Simulation summary

Calculations on Tl3SeF (space group P21/m) with PET-MAD-S 1.6 (machine-learned potential) yield a unit-cell volume of 288.8 Å³ and a number of atoms in the cell of 10.
With DFT (r2SCAN), we obtain for Au4CuGa (space group Cmmm) a cell volume (12 atoms) of 193.4 Å³.